First-principles data

La5Gd3O12 in P1
functional: r²SCAN
mean atomic volume: 17.4 Å3/atom

ScMg5Ag6 in Immm
functional: r²SCAN
mean atomic volume: 18.4 Å3/atom